Simulation summary

β-In0.25Ga1.75O3–β-Al0.5In0.25Ga1.25O3 heterointerface, (001) orientation, at the in-plane lattice constant of β-In0.25Ga1.75O3 / a dielectric-dependent hybrid + SOC (remark: this method failed a lab check: barrier for holes) / hole barrier from the first layer into the second -0.0855 eV